Simulation summary

GaAl4PAs4 (Imm2) by rMS-RPBEl → unit cell volume 458.3 Å³, number of atoms in the cell 20
Cu2GaAlS4 (I-42m) by PET-OMAD-S (machine-learned potential) → unit cell volume 290.1 Å³, number of atoms in the cell 16, volume per atom 18.13 Å³
Ti2NiSi2 (C2/m) by r²SCAN → unit cell volume (Z = 4) 276.4 Å³
BaCaAg2Zn2 (P-3m1) by PET-MAD-S 1.6 (machine-learned potential) → unit cell volume 152.1 Å³, number of atoms in the cell 6
Li4AgBr5 (I4/mmm) by GGA-PBE → unit cell volume (Z = 2) 444.1 Å³, volume per atom 22.21 Å³
MgY2Ag (P4mm) by r²SCAN → unit cell volume (4 atoms) 102.6 Å³
AsS (P6_3mc) by r2SCAN+D3(BJ) → unit cell volume 96.36 Å³, number of formula units Z 2
RbKO2 (C2/c) by HSE → unit cell volume 332.9 Å³, number of formula units Z 4
CuNi4Se5 (Pmma) by r2SCAN+rVV10 → unit cell volume (40 atoms) 661.2 Å³
VCrW (Fmm2) by WC → unit cell volume (12 atoms) 160.1 Å³
VTe3 (P21/m) by r2SCAN+rVV10 → unit cell volume 665.8 Å³, number of formula units Z 6, volume per atom 27.74 Å³
In5AsSb4 (I-4m2) by GGA-PBE → unit cell volume 702.2 Å³, number of formula units Z 2